Calculated properties

1. CrAu8Ag2 (P-1, triclinic): r2SCAN (remark: not the ground state; doubtful: it includes the strain energy of another functional's geometry) formation energy -0.05 eV/atom
2. TiO (Pm, monoclinic): r2SCAN+U formation energy -2.56 eV/atom; vs measured: TiO (cubic, Fm-3m): formation enthalpy = -519 kJ/mol, or -2.69 eV/atom (298 K)
3. BaW6O18 (P6mm, hexagonal): r2SCAN+U formation energy -2.32 eV/atom
4. LiPt3B (P-62m, hexagonal): r2SCAN formation energy -0.55 eV/atom
5. YLaO3 (R32, rhombohedral): optB88-vdW (remark: doubtful: it includes the strain energy of another functional's geometry) formation energy -3.79 eV/atom
6. Ni4CuSe8 (F-43m): optB88-vdW (remark: doubtful: it includes the strain energy of another functional's geometry) formation energy -0.14 eV/atom
7. SrCrN2 (P21/c): r2SCAN formation energy -0.95 eV/atom
8. C7H4N4S (P21/c): r2SCAN+rVV10 formation energy 0.18 eV/atom
9. Ca5Pt4 (C2/m, monoclinic): MACE-MPA-0 (machine-learned potential) formation energy -0.86 eV/atom
10. Hf3WSe5Te3 (P3m1, trigonal): rVV10 formation energy -0.79 eV/atom
11. RbGaVF6 (P312, trigonal): r2SCAN+U formation energy -3.01 eV/atom
12. Mg2Au4ZnSn (R-3m): r2SCAN formation energy -0.35 eV/atom
13. Mn4Fe2Pb3Ge3 (Pmma, orthorhombic), SL with (m, n) = (2, 2): PBEsol formation energy 0.13 eV/atom
14. ScAgGaSn (Pmmm, orthorhombic): WC (remark: doubtful: it includes the strain energy of another functional's geometry) formation energy -0.44 eV/atom
15. SrBi2Ta2O9 (Aea2, orthorhombic): r2SCAN formation energy -2.60 eV/atom
16. K2SeBr6 (P4/mnc, tetragonal): r2SCAN+rVV10 formation energy -1.01 eV/atom
17. SrMg9Ag3 (C2/m): r2SCAN formation energy -0.13 eV/atom
18. WCoGe (Pnma, orthorhombic): r2SCAN formation energy 0.07 eV/atom
19. Ti0.5Re0.5 (P63/mmc), random alloy: r2SCAN (remark: The cell didn't keep the structure that is given, since the atoms of one kind of site moved 0.41 Å together, its atoms lie 0.37 Å (rms) from their sites and it was strained by 11%, so its values are those of a distorted form) formation energy -0.33 eV/atom
20. TiTaRe2 (Fm-3m, cubic): PBEsol formation energy -0.44 eV/atom
21. BaAg3Ga (I4mm, tetragonal): HSE06 formation energy -0.23 eV/atom
22. ScMgZn (P-62m, hexagonal): r2SCAN formation energy -0.24 eV/atom
23. La2Pd2GeAs (P-6m2, hexagonal): HSE06 (remark: doubtful: it includes the strain energy of another functional's geometry) formation energy -1.30 eV/atom
24. BaEuF4 (P2_1/m, monoclinic): r2SCAN formation energy -4.11 eV/atom
25. Tl2Ge4S5 (P2_1/c, monoclinic): vdW-DF3-opt2 formation energy -0.31 eV/atom
26. Mg2CoH4 (Cmcm): r2SCAN formation energy -0.24 eV/atom
27. Ti3AuN (Pm-3m, cubic): r2SCAN formation energy -1.14 eV/atom
28. TaWVC3 (R3, rhombohedral): r2SCAN formation energy -0.21 eV/atom
29. Cu2SiSeS2 (Imm2, orthorhombic): r2SCAN formation energy -0.49 eV/atom
30. Ba2AgTaO5 (I4/mmm): r2SCAN formation energy -2.71 eV/atom
31. TiNb3P4 (Pmm2, orthorhombic): r2SCAN formation energy -0.87 eV/atom
32. Fe3Co (Immm, orthorhombic): PBEsol formation energy -0.02 eV/atom